DFT results

Formula & Symmetry & Theory & Result \\
\hline
NbZrHf₂O₈ & Pmm2, No. 25 & SevenNet-0 (machine-learned potential) & volume of the unit cell 135.8 Å³; number of atoms in the cell 12 \\
magnesite (MgCO₃) & R3̄c, No. 167 & BEEF-vdW & volume of the conventional unit cell (hexagonal axes) 293.1 Å³; number of atoms in the cell 30; volume per atom 9.770 Å³ \\
ZrAg₂Cl₆ & P3̄1m, No. 162 & r2SCAN+rVV10 & cell volume V (Z = 1) 214.8 Å³ \\
Co₄FeV₃ & I4/mmm, No. 139 & DFT (PBEsol) & volume of the unit cell 174.2 Å³; number of formula units Z 2 \\
MgSiN₂ & P3m1, No. 156 & SCAN & unit cell volume 43.05 Å³; number of atoms in the cell 4 \\
GeSeO & P3₁, No. 144 & SevenNet-0 (machine-learned potential) & unit-cell volume 203.9 Å³; number of atoms in the cell 9 \\
NaAg3HfS4 & Ima2 & DFT (r2SCAN) & volume of the conventional unit cell 875.1 Å³; number of formula units Z 4; volume per atom 24.31 Å³ \\
Sr₂H₂S & P3̄m1, No. 164 & DFT (r2SCAN) & volume of the unit cell 105.9 Å³; number of formula units Z 1 \\